First-principles data

PBEsol predicts that Sc2TaNbGe2 in P-4m2 has a cell volume of 110.9 Å³ and a number of formula units Z of 1. SevenNet-0 (machine-learned potential) gives Cu2ZnTiSe4 in I-42m a cell volume of 363.7 Å³ and a number of atoms in the cell of 16.